First-principles data

When Sn₃CuCe₅ (space group P6₃/mcm, no. 193) is calculated with r²SCAN, the occupation n_5s per Sn atom is 1.3, the E_F-referenced center of mass of the occupied Sn 5s partial DOS is -6.91 eV, the occupation n_5p per Sn atom is 2.9 and the E_F-referenced center of mass of the occupied Sn 5p partial DOS is -1.53 eV.
We ran r²SCAN on Ti5Ga2As2 (space group Cmce) and found that its V/N is 16.4 Å³ per atom.